Q: What does PBEsol+DMFT give for Zr2TiAu in P42/mmc?
A: The electronic heat capacity coefficient γ is 13.212 mJ/(mol K²).

Q: What does PBEsol+DMFT give for intermetallic VFe in Imma, no. 74?
A: The electronic heat capacity coefficient γ is 10.834 mJ/(mol K²).

Q: What does PBEsol+DMFT give for BaIrRhO6 in P312 (-0.5% uniaxial strain along [0001])?
A: The electronic heat capacity coefficient γ is 8.190 mJ/(mol K²).

Q: What does PBEsol+DMFT give for the (100) surface of NiTe in I4/m (4.5 Å film)?
A: The electronic heat capacity coefficient γ is 6.742 mJ/(mol K²).

Task: estimate the PBEsol+DMFT result for FeNi3B2 in Fmm2 (remark: not the ground state).
Answer: electronic heat capacity coefficient γ 22.392 mJ/(mol K²)

Task: estimate the PBEsol+DMFT result for the cobalt hafnium silicide Co₂HfSi₂ in I4/mmm, no. 139.
Answer: electronic heat capacity coefficient γ 7.415 mJ/(mol K²)

Q: What does PBEsol+DMFT give for the (11-20) surface of yttrium iron germanide YFeGe₂ in R-3m, no. 166 (d_slab = 8.0 Å) (remark: not the ground state)?
A: The electronic heat capacity coefficient γ is 38.628 mJ/(mol K²).

Task: estimate the PBEsol+DMFT result for intermetallic Nb₄Rh in R-3m, no. 166.
Answer: electronic heat capacity coefficient γ 11.645 mJ/(mol K²)